trigonal MnVAsO6 (space group P-31c, trigonal) by HSE06 -> calculated minimum direct band gap 1.49 eV